Calculations on L21 ThAu$_2$In with r²SCAN yield an interband ε$_2$ at 0.5 eV of 52, an interband ε$_2$ at 0.75 eV of 47, an interband ε$_2$ at 1 eV of 49, an interband ε$_2$ at 1.25 eV of 24, an interband ε$_2$ at 1.5 eV of 15 and an interband ε$_2$ at 2 eV of 7.0.

With r²SCAN, we obtain for La2Ni3Si (Fmmm) an interband ε$_2$ at 0.5 eV of 98, an interband ε$_2$ at 0.75 eV of 55, an interband ε$_2$ at 1 eV of 41, an interband ε$_2$ at 1.25 eV of 38, an interband ε$_2$ at 1.5 eV of 31 and an interband ε$_2$ at 2 eV of 19.

Calculations on Rh3B2 (R-3c) with r²SCAN yield an interband ε$_2$ at 0.5 eV of 108, an interband ε$_2$ at 0.75 eV of 65, an interband ε$_2$ at 1 eV of 39, an interband ε$_2$ at 1.25 eV of 28, an interband ε$_2$ at 1.5 eV of 19 and an interband ε$_2$ at 2 eV of 12.

With r²SCAN, we obtain for NdPdTl (P$\bar{6}$2m) an interband ε$_2$ at 3 eV of 17 and an interband ε$_2$ at 5 eV of 6.6.

Calculations on Rh$_4$IrPt$_7$ (P$\bar{3}$m1) with r²SCAN yield an interband ε$_2$ at 3 eV of 12 and an interband ε$_2$ at 5 eV of 4.3.

Calculations on Sn$_6$AsTe$_3$Se$_2$ (C2/m) with r2SCAN+rVV10 yield an interband ε$_2$ at 3 eV of 17 and an interband ε$_2$ at 5 eV of 3.2.

Calculations on CuIn (Cmcm) with r²SCAN yield an interband ε$_2$ at 3 eV of 9.7 and an interband ε$_2$ at 5 eV of 4.1.

With r2SCAN+rVV10, we obtain for Ag$_4$Cl$_5$ (P$\bar{1}$) an interband ε$_2$ at 0.5 eV of 9.5, an interband ε$_2$ at 0.75 eV of 3.2, an interband ε$_2$ at 1 eV of 3.5, an interband ε$_2$ at 1.25 eV of 2.3, an interband ε$_2$ at 1.5 eV of 1.6 and an interband ε$_2$ at 2 eV of 0.78.

With r2SCAN+rVV10, we obtain for PtAsSe4 (C2/m) an interband ε$_2$ at 3 eV of 21 and an interband ε$_2$ at 5 eV of 7.8.

Calculations on Mg$_2$Co$_3$Si (P6$_3$/mmc) with r²SCAN yield an interband ε$_2$ at 0.5 eV of 58, an interband ε$_2$ at 0.75 eV of 51, an interband ε$_2$ at 1 eV of 53, an interband ε$_2$ at 1.25 eV of 39, an interband ε$_2$ at 1.5 eV of 34 and an interband ε$_2$ at 2 eV of 21.

Calculations on Ti$_3$Fe$_2$Rh (P4/mmm) with r²SCAN yield an interband ε$_2$ at 3 eV of 21 and an interband ε$_2$ at 5 eV of 12.

Calculations on LaScSn (P4/nmm) with r²SCAN yield an interband ε$_2$ at 3 eV of 12 and an interband ε$_2$ at 5 eV of 7.8.